LiK2BiI6 (space group R3) by DFT-PBEsol -> bulk modulus 15 GPa
Ti4GaSn (space group P-6m2) by r²SCAN+rVV10 -> volume 17.0 Å³/atom
InAlS3 (space group Cmc21) by r²SCAN+rVV10 -> field gradient Vzz (In) 12.2 ×10²¹ V/m², field gradient's asymmetry (In) 0.68, quadrupole coupling size (In) 228 MHz, highest NQR line (In) 36.6 MHz, field gradient Vzz (Al) 0.86 ×10²¹ V/m², field gradient's asymmetry (Al) 0.23
Hf2ON2 (space group Cc) by DFT-r2SCAN -> mean electron mass 1.30 m_e
YRh4CuGa2 (space group P4/mmm) by AM05 (remark: doubtful: it includes the strain energy of another functional's geometry) -> energy of formation -0.59 eV/atom
FeB4O7 (space group P21/m) by DFT-HSE06 -> theoretical least direct gap 4.02 eV
CsRb2WCl8 (space group P-1) by r²SCAN+U+rVV10 shifted to the HSE06 gap -> refractive index at long wavelengths 1.90, electronic permittivity 3.60, refractive index at 589 nm 1.99, birefringence at long wavelengths 0.062, birefringence at 589 nm 0.116, onset of direct absorption at 1 per μm 1.49 eV
Cu2GaAl2 (space group Pmmn) by DFT-r2SCAN -> electrons per atom (filled shells, Cu 3d) 9.7, band centre from the Fermi level (filled shells, Cu 3d) -4.52 eV, electrons per atom (filled shells, Ga 4s) 1.1, band centre from the Fermi level (filled shells, Ga 4s) -7.44 eV, electrons per atom (filled shells, Ga 4p) 2.5, band centre from the Fermi level (filled shells, Ga 4p) -4.37 eV